Computed values

r2SCAN+rVV10 predicts that Zn5In2Te8 (I-4m2) has a formation energy of -0.49 eV per atom.
HSE predicts that PrB₂O₄Cl (P1̄) has a formation energy of -2.80 eV per atom.
r²SCAN predicts that Co₃FeZr₂ (R3̄m) has a formation energy of -0.22 eV per atom.
r²SCAN predicts that SnLa₃O₂ (I4/mmm) has a formation energy of -2.40 eV per atom.
r²SCAN predicts that PbZrS3 (Pnma) has a formation energy of -1.36 eV per atom.
GGA-PBEsol gives VTaSi (Imma) a formation energy of -0.53 eV per atom.
MACE-MPA-0 (machine-learned potential) gives GaMn₂Ti (P4/mmm) a formation energy of -0.30 eV per atom.
r²SCAN predicts that IrRu₃ (P6₃/mmc) has a formation energy of -0.06 eV per atom.
HSE predicts that AuNi₂La₂ (Cmmm) (remark: doubtful: it includes the strain energy of another functional's geometry) has a formation energy of -0.52 eV per atom.
RPBE predicts that W₅B₂₁ (P6₃/m) has a formation energy of -0.23 eV per atom.
HSE gives AlCu₄Mg₃ (I4/mmm) a formation energy of -0.16 eV per atom.
GGA-PBEsol gives CoAl₂ (P4/mmm) a formation energy of -0.43 eV per atom.
r2SCAN+U gives NpY₃Rb₃O₈ (R3̄m) a formation energy of -3.13 eV per atom.
r²SCAN gives AgPdCa₆ (I4/mmm) a formation energy of -0.23 eV per atom.
r2SCAN+U predicts that Rh₂FeO₄ (I4₁/amd) has a formation energy of -1.15 eV per atom.
r²SCAN predicts that YFeO3 (P63/mmc) has a formation energy of -2.77 eV per atom.
r²SCAN gives KPtSn3 (I4mm) a formation energy of -0.40 eV per atom.
r²SCAN gives Ca2Co2RhIr2B4 (Fmmm) a formation energy of -0.51 eV per atom.
Experiment gives LaB6 (Pm-3m) a formation enthalpy of -400.4 kJ/mol (298 K, solution calorimetry in Pt). r²SCAN gives LaB₆ (Pm3̄m) a formation energy of -0.62 eV per atom.
r2SCAN+rVV10 gives AcNaTe₂ (R3̄m) a formation energy of -1.66 eV per atom.
SCAN+rVV10 predicts that NiPtSe₄ (C2/m) (remark: doubtful: it includes the strain energy of another functional's geometry) has a formation energy of -0.40 eV per atom.
r²SCAN predicts that Ru3Si (P4/mmm) has a formation energy of -0.25 eV per atom.
r²SCAN predicts that PtPd₄Mo (P2/m) has a formation energy of -0.10 eV per atom.
r²SCAN predicts that SmPt2Ge2 (P4/nmm) has a formation energy of -0.98 eV per atom.
r²SCAN gives GaRu₂Ge (P4/mmm) a formation energy of -0.30 eV per atom.
r2SCAN+rVV10 predicts that C₁₆H₄F₆P₂Se₂ (P1̄) (remark: doubtful: the cell isn't fully relaxed) has a formation energy of -0.30 eV per atom.
r²SCAN predicts that Cs₂PaB₂O₆ (R3̄m) has a formation energy of -2.80 eV per atom.
r2SCAN+D3(BJ) gives PoPBr (P3m1) a formation energy of -0.13 eV per atom.
r²SCAN gives Th2GaSi3 (Imm2) a formation energy of -0.63 eV per atom.
PET-OMat-S (machine-learned potential) gives InHgAgS₃ (Cm) a formation energy of -0.33 eV per atom.
GGA-PBEsol predicts that Al₃AgAs₂Te₂ (P4̄m2) has a formation energy of -0.33 eV per atom.
r2SCAN+rVV10 gives ZrCuRbTe₃ (P2₁/m) a formation energy of -0.95 eV per atom.